Calculated properties

| formula | symmetry | functional | density of states within about 0.2 eV of the Fermi level [states/eV per atom] | mean Fermi velocity [10⁵ m/s] | spin polarisation near the Fermi level [%] | largest spin moment on one atom [μB] |
|---|---|---|---|---|---|---|
| Fe1 Ge1 Rh1 Ru1 | F-43m, no. 216 | LDA | 0.901 | 2.073 | -58.09 | 2.851 |